formula & symmetry & theory & bulk modulus B0 [GPa] \\
\hline
BiAlWO6 & Pna21 & r²SCAN & 136 \\